Calculated properties

NSb2Sr4 (space group I4/mmm) by r²SCAN+rVV10 -> ΔH_f -1.12 eV per atom